DFT results

Compound & Space group & Theory & Magnetic moment per formula unit [μB] \\
\hline
monoclinic KAc$_2$IrO$_6$(O$_2$) & P2/m & r²SCAN & 0.00 \\
trigonal Ti$_2$Re & P$\bar{3}$m1 & r²SCAN & 0.00 \\
tetragonal BeZnSn$_2$As$_4$ & I$\bar{4}$ & r²SCAN & 0.00 \\
orthorhombic NaZnInCl$_4$ & Pnma & r²SCAN+rVV10 & 0.00 \\
VMnAs & Amm2 & r²SCAN & 0.22 \\
orthorhombic magnesium dihydroxide & Fdd2 & vdW-DF-cx & 0.00 \\
monoclinic boric oxide & C2/c & r²SCAN+rVV10 & 0.00 \\
Cu2ZnSiS4 & Pmn21 & r²SCAN & 0.00 \\